Simulation summary

WC predicts that cubic InB₃P₄ (space group P-43m) has a unit cell volume (Z = 1) of 117.1 Å³ and a volume per atom of 14.64 Å³.
PET-OMat-S (machine-learned potential) gives monoclinic HfAg₂In (space group P2/m) a conventional cell volume (4 atoms) of 81.45 Å³ and a volume per atom of 20.36 Å³.
DFT-PBEsol predicts that cubic MgGdIr₄ (space group F-43m) has a volume of the unit cell of 408.1 Å³ and a number of atoms in the cell of 24.
DFT-r2SCAN predicts that rhombohedral NbP₆O₁₂ (space group R-3) has a volume of the conventional unit cell (hexagonal axes) of 870.9 Å³, a number of formula units Z of 3 and a volume per atom of 15.28 Å³.
DFT-r2SCAN gives Rb3Hg2F7 (space group I4/mmm) a unit cell volume (24 atoms) of 472.3 Å³.
DFT-r2SCAN gives orthorhombic CeCo₄Al (space group Cmmm) a cell volume V (12 atoms) of 176.4 Å³.
HSE12 gives monoclinic CoCu₅ (space group Pm) (remark: doubtful: this method may have relaxed the cell to another structure than the given one) a volume of the unit cell (6 atoms) of 73.38 Å³.
PET-OMat-S (machine-learned potential) predicts that monoclinic CsVI₆ (space group C2/m) has a unit cell volume of 738.0 Å³ and a number of atoms in the cell of 16.
DFT (LDA) predicts that cubic perovskite cesium triiodogermanate has a cell volume V (Z = 1) of 193.4 Å³.
DFT-HSE06 gives monoclinic HfGe₃O₈ (space group P2) a cell volume V of 117.8 Å³ and a number of atoms in the cell of 12.
r2SCAN+rVV10+SOC predicts that cubic W₂MoRu (space group Fm-3m) has a unit-cell volume (16 atoms) of 242.9 Å³.
B3LYP gives chalcopyrite CdSnP2 (space group I-42d) a unit cell volume (16 atoms) of 427.4 Å³.
rVV10 gives trigonal MoBr₆ (space group P-31m) a cell volume of 202.0 Å³ and a number of atoms in the cell of 7.
DFT-r2SCAN predicts that monoclinic Mg₂Cd₄TeSSe₄ (space group C2/m) has a volume of the unit cell (Z = 2) of 544.3 Å³.
PET-OMat-S (machine-learned potential) gives orthorhombic HfZrTiIn (space group Pmmm) a cell volume of 83.16 Å³, a number of formula units Z of 1 and a volume per atom of 20.79 Å³.
DFT-PBE gives rhombohedral MgSnO₃ (magnesium metastannate) (space group R32) a cell volume V (hexagonal axes) of 359.2 Å³ and a number of atoms in the cell of 30.
HISS predicts that tetragonal Gd₄BiSbS₄ (space group P4/mmm) has a cell volume V (Z = 1) of 288.8 Å³.
DFT-r2SCAN gives orthorhombic Ho₂ZrRu₂Si₃ (space group Cmcm) a unit cell volume of 581.1 Å³ and a number of atoms in the cell of 32.
DFT-PBEsol predicts that cubic Sc₆Mg₂C (space group Fm-3m) has a unit cell volume (Z = 4) of 765.4 Å³.
DFT-PBEsol predicts that tetragonal RbKNaReO₄ (space group I-4) has a unit cell volume (16 atoms) of 283.8 Å³.
DFT-PBEsol predicts that tetragonal Cs₂CuF₄ (space group I4/mmm) has a unit cell volume (14 atoms) of 256.1 Å³.
DFT-PBEsol gives tetragonal Sc₃Pd₂Ag (space group P4/mmm) a unit cell volume of 108.4 Å³ and a number of formula units Z of 1.
CHGNet 0.3.0 (machine-learned potential) gives anatase-type zirconium(IV) oxide (space group I4₁/amd) a volume of the unit cell (12 atoms) of 178.8 Å³.
DFT-r2SCAN gives SrCaHgPb (space group F-43m) a volume of the conventional unit cell (Z = 4) of 494.2 Å³.
DFT-HSE06 predicts that hexagonal Na₂AgInSe₂ (space group P-6m2) has a unit cell volume (Z = 1) of 145.1 Å³.
MACE-MPA-0 (machine-learned potential) predicts that rhombohedral Ba₄IrO₆ (space group R-3c) has a unit cell volume (hexagonal axes, 66 atoms) of 1194 Å³.
DFT-r2SCAN predicts that cubic SiGe₂P₄ (space group Fd-3m) has a unit cell volume of 1034 Å³ and a number of atoms in the cell of 56.
rev-vdW-DF2 gives Li2In2SiSe6 (space group Cc) a cell volume of 1116 Å³ and a number of formula units Z of 4.
r2SCAN+U gives ZnNi3O4 (space group P63/mmc) a volume of the conventional unit cell (Z = 2) of 150.2 Å³.
OFR2 gives NbW8 (space group I4/mmm) a cell volume V (18 atoms) of 287.0 Å³.
DFT (LDA) predicts that cubic Co₃Ge (space group Fm-3m) has a cell volume of 170.3 Å³, a number of atoms in the cell of 16 and a volume per atom of 10.65 Å³.
BEEF-vdW predicts that Y2Mo4O15 (space group P21/c) has a cell volume V of 712.7 Å³, a number of formula units Z of 2 and a volume per atom of 16.97 Å³.